orthorhombic TiRuPtCu (Pmmm) | r2SCAN+rVV10 | unit cell volume: 54.90 Å³ | number of atoms in the cell: 4 | volume per atom: 13.72 Å³